First-principles data

According to r²SCAN+rVV10, HgAgBr₄ (C2/m, monoclinic) has an Ag-projected spin moment magnitude from a calculation with spin-orbit coupling of 0.26 μ_B.

According to r2SCAN, Sc₄LaS₆ (Cmcm, orthorhombic) has a wavelength of the reflectance dip of 540 nm and a R at the reflectance dip of 8 %.

According to r²SCAN with HSE06 band edges, the hydrogen interstitial in Ca₄P₆O₁₉ (P1̄, triclinic) (at the allowed chemical potentials that minimize its formation energy) has an E_form at the VBM (q = +1) of -2.40 eV and an E_form at the VBM (q = -1) of 6.17 eV.

At the r²SCAN+rVV10 level, tetragonal BaTiO₃(100) grown on hexagonal ZnS(101̄0) [4H polytype] shows an interfacial work of separation of 0.89 J/m^2, a minimum interfacial distance of 1.89 Å and an interface dipole (ID) of -2.62 eV.

According to r2SCAN, SnAgCa (P6̄m2, hexagonal) has a shear modulus of elasticity of 33.3 GPa, an E of 82.4 GPa, a negative ratio of transverse to axial strain of 0.24, a theoretical density of 6.01 g/cm³, a hydrostatic bulk modulus of 48.4 GPa and a universal anisotropy index A^U of 0.36.

According to r2SCAN, RbCON₄H (P1̄, triclinic) has a Froehlich coupling parameter of the electron polaron of 10.6, a hole Fröhlich parameter α_h of 16.6 and an average LO phonon energy of 27 meV.

At the PBEsol level, GaTa₃C₂ (P6₃/mmc, hexagonal) shows a minimum optical phonon frequency ω_min at the Γ point (imaginary modes negative) of 48.42 1/cm.

At the r2SCAN level, PbAs2Te4 (R-3m) shows a harmonic average of the effective mass of holes over crystal directions of 0.197 m_0.

At the r2SCAN level, amorphous Al48Si25Na15Y12 oxide (remark: a learned potential made the glass) shows a dielectric constant κ (static) of 7.277.

At the HSE06 level, substitutional selenium on the arsenic site in Ca₃Ge₂As₄ (P2₁/c, monoclinic) (Wyck. 4e, frac. coords [0.0, 0.56, 0.75]) (remark: further charges may be stable) shows a charge-state transition level (+/-) referenced to the VBM of 1.11 eV and a charge-state transition level (+/-) under the CBM of 0.11 eV.

At the r²SCAN, harmonic level, MoBa₃N₄ (Pbca, orthorhombic) shows a lowest zone-centre optical mode frequency calculated with r2SCAN (negative if imaginary) of 33 1/cm, a highest q = 0 phonon frequency from the analytic part of the r2SCAN dynamical matrix of 860 1/cm, a lowest phonon frequency at cell-doubling wave vectors from r2SCAN (negative values denote imaginary modes) of 22 1/cm, a r²SCAN minimum phonon frequency (negative if imaginary, otherwise set to 0) of 0 1/cm, a highest phonon frequency calculated with r2SCAN of 861 1/cm and an average phonon frequency ⟨ω⟩ calculated with r2SCAN of 280 1/cm.

At the PBEsol level, VMo3B4 (Pm) shows a D(E) averaged from about 0.4 eV below to about 0.4 eV above E_F of 0.505 states/eV per atom.

According to r2SCAN, Pt₂Pd₂Sr₂P₃ (I4̄m2, tetragonal) has an atomic volume of 18.9 Å^3/atom.

According to PBEsol, BiBa₂PO₆ (Fm3̄m, cubic) has a bulk modulus K of 151 GPa.

At the r2SCAN level, GaSc₆S₅ (C2/m, monoclinic) (remark: metallic, and in good metals electrons carry most of the heat) shows a ratio of bulk modulus to shear modulus of 1.51, a longitudinal elastic wave velocity (v_l) of 6.90 km/s, a transverse sound velocity of 4.09 km/s, an average sound velocity of 4.53 km/s, a Debye temp. of 512 K and a minimum lattice contribution to the thermal conductivity of 1.2 W/mK.

At the r2SCAN level, Pt₄Ru₄Mo₄WTa₃ (Immm, orthorhombic) shows an E_form of -0.34 eV/atom.

According to r²SCAN+rVV10, non-crystalline tin zinc indium germanium oxide (Zn/(Sn+Zn+In+Ge) = 0.39, In/(Sn+Zn+In+Ge) = 0.08, Ge/(Sn+Zn+In+Ge) = 0.06) (remark: a learned potential made the glass) has a harmonic phonon specific heat at 500 K of 0.481 J/(g K) and a harmonic phonon specific heat at 600 K of 0.496 J/(g K).

According to r²SCAN+rVV10 with HSE06 band edges, a Ca₃BN₃(110)/HfS₂(0001) stack has a hole barrier from Ca₃BN₃ into HfS₂ of 1.24 eV and an electron barrier from HfS₂ into Ca₃BN₃ of 0.68 eV.

According to r²SCAN+rVV10 shifted to the HSE06 gap, GaIn₂BiS₆ (C2/c, monoclinic) has a theoretical optical absorption onset relative to E_g of 0.55 eV, an optical absorption edge at 10 μm⁻¹ (direct transitions only) of 2.96 eV, an absorption coefficient at 589 nm from direct transitions of 0.00 per μm and an ideal solar cell efficiency η (thickness L = 0.5 μm, direct absorption) of 7.4 %.

According to r²SCAN0, MgS2 (Pa-3) (+2% biaxial strain in the (001) plane, other dimensions held) has a theoretical direct gap E_g,dir of 4.756 eV.

According to r²SCAN+U, AlWO4 (P21/c) has a mean Bader atomic volume of aluminum of 3.3 Å³, a mean Bader atomic volume of tungsten of 9.6 Å³ and a mean Bader atomic volume of oxygen of 12.0 Å³.

At the HSE06 level, Zn7Be5Si6O24 (P1) shows a theoretical bandgap of 5.74 eV.

According to SevenNet-0 (machine-learned potential), Nb₃TiCN₃ (R3m, rhombohedral) has an E_form of -1.04 eV/atom.

According to r2SCAN, Fe₈MnTa₃ (101̄1) (R3m, rhombohedral) has a specific surface energy of 2.73 J/m^2.